Simulation summary

Within EAM (force field), FeCoNi2 [Pmm2] is found to have a volume of the unit cell (8 atoms) of 89.18 Å³ and a volume per atom of 11.15 Å³.
Within DFT (LDA), AlB5N6 [Amm2, orthorhombic] is found to have a unit-cell volume of 229.7 Å³ and a number of atoms in the cell of 24.